{"compound": "Ba₂PdCu", "space_group": "R3m", "method": "r2SCAN+rVV10", "C_abs/V of a small sphere in water (400–700 nm) [μm²/μm³]": 26, "C_abs/V of a small sphere in water (700–1350 nm) [μm²/μm³]": 11}